First-principles data

r2SCAN+rVV10 gives monoclinic digallium pentatelluride (C2/m) a calculated Kane energy EP of the lowest direct interband transition of 0.11 eV.
r2SCAN meta-GGA predicts that rhombohedral Ti4Hg3SrO12 (R-3) (gap: HSE06, wavelength: 450, thickness: 500) has a calculated Kane energy EP of the lowest direct interband transition of 0.04 eV.
r2SCAN meta-GGA gives SrZrO3 (Pnma) (gap: HSE06, wavelength: 589, thickness: 500) a calculated Kane energy EP of the lowest direct interband transition of 0.00 eV.
r2SCAN meta-GGA gives monoclinic W2ScAgO8 (C2/m) a calculated Kane energy EP of the lowest direct interband transition of 0.02 eV.